Calculated properties

rutile RuO<sub>2</sub> by MS1 -> unit-cell volume (Z = 2) 63.18 Å³
SnCaSiO<sub>5</sub> (#15) by SevenNet-0 (machine-learned potential) -> conventional cell volume (Z = 4) 406.9 Å³
GaAgP<sub>2</sub>Se<sub>2</sub>S<sub>4</sub> (#1) by r²SCAN+D3(BJ) -> cell volume V (10 atoms) 215.4 Å³, volume per atom 21.54 Å³
Al<sub>3</sub>Ga<sub>2</sub>InAsP<sub>5</sub> (#8) by PET-OMat-S (machine-learned potential) -> volume of the unit cell 532.2 Å³, number of atoms in the cell 24
GaInK<sub>2</sub>Br<sub>4</sub> (#10) by r²SCAN+rVV10 -> volume of the conventional unit cell (8 atoms) 272.6 Å³
Zn<sub>8</sub>Se<sub>7</sub>S (#216) by HSE06 -> unit cell volume 1455 Å³, number of formula units Z 4
CdBiSbO<sub>6</sub> (#102) by r²SCAN+rVV10 -> volume of the conventional unit cell (18 atoms) 233.1 Å³
SnWS<sub>4</sub> (#12) by r²SCAN+D3(BJ) -> conventional cell volume 500.8 Å³, number of formula units Z 4, volume per atom 20.87 Å³
Ca<sub>3</sub>BaS<sub>4</sub> (#221) by PBE -> cell volume (8 atoms) 210.6 Å³, volume per atom 26.33 Å³
Sc4AsSe3 (Cmmm) by PBEsol -> conventional cell volume (Z = 2) 315.3 Å³, volume per atom 19.71 Å³
CoTa<sub>4</sub>P (#124) by r2SCAN -> unit-cell volume 185.4 Å³, number of atoms in the cell 12
K<sub>4</sub>CsBr<sub>5</sub> (#51) by r2SCAN -> cell volume V 912.4 Å³, number of formula units Z 2, volume per atom 45.62 Å³
LaCuGe (P-6m2) by PET-OMat-S (machine-learned potential) -> unit-cell volume (Z = 1) 66.25 Å³
Al<sub>3</sub>InP<sub>3</sub>As (#156) by PBEsol -> conventional cell volume 177.6 Å³, number of formula units Z 1, volume per atom 22.21 Å³
AlGa<sub>4</sub>As<sub>3</sub>Sb<sub>2</sub> (#160) by LDA -> unit cell volume (hexagonal axes) 733.1 Å³, number of formula units Z 3, volume per atom 24.44 Å³
NbAsO4 (P21/c) by r2SCAN -> unit cell volume 327.4 Å³, number of formula units Z 4, volume per atom 13.64 Å³
Ni<sub>4</sub>U<sub>3</sub>Si<sub>4</sub> (#71) by r2SCAN -> conventional cell volume (Z = 2) 364.8 Å³
Na3Au2 (R-3c) by r2SCAN -> unit cell volume (hexagonal axes, Z = 6) 694.5 Å³
LuOF (#129) by r2SCAN -> unit cell volume 66.36 Å³, number of atoms in the cell 6, volume per atom 11.06 Å³
Ag3CuF6 (R-3) by r²SCAN+rVV10 -> cell volume (hexagonal axes, 30 atoms) 388.2 Å³
CaBiS2F (P4/nmm) by PBE+D3(BJ) -> unit-cell volume 211.7 Å³, number of formula units Z 2
In<sub>15</sub>YCa<sub>8</sub>O<sub>32</sub> (#166) by r²SCANh -> cell volume V (hexagonal axes) 2394 Å³, number of atoms in the cell 168
GaInNa<sub>2</sub>S<sub>4</sub> (#82) by HSE06 -> volume of the unit cell (16 atoms) 399.4 Å³
SnInNi (#139) by HSE06 -> cell volume 231.2 Å³, number of formula units Z 4